Task: estimate the r2SCAN+rVV10 result for ordered Ti0.5Hf0.5S0.5Se1.5 (P3m1, No. 156).
Answer: cell volume 138.0 Å³, number of atoms in the cell 6 and volume per atom 23.00 Å³

Q: What does rev-vdW-DF2 give for alpha-Hg2MoO4 (C2/c)?
A: The volume of the unit cell (Z = 4) is 462.6 Å³ and the volume per atom is 16.52 Å³.

Task: estimate the RPBE+D3 result for GeSSe (P3m1).
Answer: cell volume 66.15 Å³ and number of atoms in the cell 3

Q: What does PBEsol give for Mg2YTaO6 (R3, No. 146)?
A: The volume of the conventional unit cell (hexagonal axes) is 346.9 Å³ and the number of atoms in the cell is 30.

Q: What does PBEsol give for Ti2NbCu3 (P-6m2)?
A: The volume of the conventional unit cell (6 atoms) is 84.94 Å³.

Task: estimate the PBEsol result for InGaAs2 (P3m1, No. 156).
Answer: cell volume V 103.8 Å³ and number of formula units Z 1

Q: What does r2SCAN give for La7Cu8RhO16 (P-1)?
A: The cell volume V (64 atoms) is 1092 Å³ and the volume per atom is 17.07 Å³.

Q: What does r2SCAN give for LuAlO3 (Imma, No. 74)?
A: The unit cell volume is 198.7 Å³ and the number of atoms in the cell is 20.

Task: estimate the r2SCAN result for RaSrCrTaO6 (F-43m).
Answer: conventional cell volume (Z = 4) 519.2 Å³

Task: estimate the SevenNet-0 (machine-learned potential) result for Sr2CuF8 (C2/m).
Answer: volume of the conventional unit cell (22 atoms) 341.0 Å³

Task: estimate the r2SCAN result for CrPd3H (Pm-3m, No. 221).
Answer: volume of the conventional unit cell 62.05 Å³ and number of atoms in the cell 5

Task: estimate the r2SCAN result for BaCa5 (Cm).
Answer: volume of the conventional unit cell 560.5 Å³ and number of formula units Z 2

Task: estimate the HSE06 result for Pb3HgS4 (P4/mmm).
Answer: conventional cell volume (Z = 1) 202.9 Å³

Task: estimate the HSE06 result for ordered In0.4Al0.6As0.8Sb0.2 (Cm, No. 8).
Answer: conventional cell volume (20 atoms) 522.9 Å³

Task: estimate the PET-OMat-S (machine-learned potential) result for Ag5InSb (P4/mmm).
Answer: unit cell volume 147.7 Å³ and number of atoms in the cell 7

Task: estimate the r2SCAN result for γ-Ca2GeO4.
Answer: unit cell volume 404.3 Å³ and number of formula units Z 4

Q: What does AM05 give for Mg2ZnO3 (Cmc21)?
A: The cell volume V (24 atoms) is 286.7 Å³ and the volume per atom is 11.95 Å³.

Q: What does r2SCAN give for Pd2ZnIn2 (P4/mbm, No. 127)?
A: The volume of the unit cell (Z = 2) is 180.0 Å³.

Task: estimate the PBEsol result for Mg2TaN3 (C2/c, No. 15).
Answer: conventional cell volume (24 atoms) 292.9 Å³

Q: What does PBEsol+D3(BJ) give for CaAgP (P6_3/mmc, No. 194)?
A: The volume of the conventional unit cell is 114.6 Å³, the number of formula units Z is 2 and the volume per atom is 19.11 Å³.

Task: estimate the LDA result for Hf4PbGe (I422, No. 97).
Answer: unit cell volume 240.9 Å³ and number of formula units Z 2

Q: What does PET-OMat-S (machine-learned potential) give for Co4NiCu (P3m1)?
A: The cell volume V (Z = 1) is 65.87 Å³.

Q: What does HSE06 give for MgAg4Sn (F-43m, No. 216)?
A: The cell volume V (24 atoms) is 477.1 Å³.

Q: What does PBE give for O'3-NaNiO2 (C2/m) (remark: not the ground state)?
A: The cell volume V (Z = 2) is 81.87 Å³.